{"formula": "Ru5B2", "sg": "P6_3/mmc", "xc": "r2SCAN", "volume of the unit cell [Å³]": 162.7, "number of atoms in the cell": 14}
{"formula": "BaMgF4", "sg": "R-3m", "xc": "PBE", "volume of the unit cell (hexagonal axes, Z = 3) [Å³]": 278.1}